Calculated properties

SrFeIrO6 (P312) / r2SCAN+U / volume 13.6 Å^3/atom
TiMnFe2Ir2Al2 (C2) / r²SCAN / logarithmic volume derivative of the magnetic moment 1.72 / bulk modulus (K) 163 GPa
SrPdSb3 (Pbcm) / r2SCAN+rVV10 / bulk resistivity times mean free path along the axis where the product is largest 126 ×10⁻¹⁶ Ω m²
Ba2ZnBiP (P21/m), hole carriers / HSE06 + SOC / (PF/τ)_max (300 K, abs(S) ≥ 100 μV/K) 3.4 ×10¹⁰ W/(m K² s)
ScSi4B18C (C2/m) / r2SCAN + SOC (remark: The undoped crystal's own electrons and holes change the coefficient by 10 μV/K or more up to 10¹⁸ per cm³ at 900 K, and the second set's often at heavier doping and lower temperature too. Those values hang on the gap, and on giving electrons and holes the same relaxation time. r2SCAN usually makes a gap too narrow) / thermoelectric power of the undoped crystal at 600 K with density-of-states scattering -235 μV/K / thermoelectric power of the undoped crystal at 900 K with density-of-states scattering -147 μV/K
Fd-3m MgAl2O4(100) on I4/mmm Sr3Ti2O7(001) / r2SCAN+rVV10 with HSE06 band edges / valence-band edge of the film above that of the substrate -1.66 eV / conduction-band edge of the film above that of the substrate 2.16 eV
CoNi5 (Cmmm) / r2SCAN + SOC / spin magnetization 1.05 T
Li2BaSnSe4 (I-42m) / r2SCAN+rVV10 / E above hull 0.0 meV atom⁻¹ / energy of cohesion 3.83 eV atom⁻¹ / density 4.54 g/cm^3 / E_form (SOC) -1.364 eV atom⁻¹
Rh2MnAl (Fm-3m) / r2SCAN, from the optical spectrum / Drude plasma frequency 4.21 eV
ordered Ga0.5Al0.5P (P-4m2), substitutional Mg on the Ga site, in the growth that favours it most / r2SCAN with HSE06 band edges / E_form (E_F at midgap) 0.54 eV
TiV5Mo6 (Immm) / r²SCAN / R at λ = 450 nm 57 % / R at λ = 550 nm 60 % / R at λ = 633 nm 59 % / R at λ = 650 nm 59 %
IrCu (I41/amd) / PBEsol / lowest zone-centre optic mode frequency (negative when imaginary) 132.4 1/cm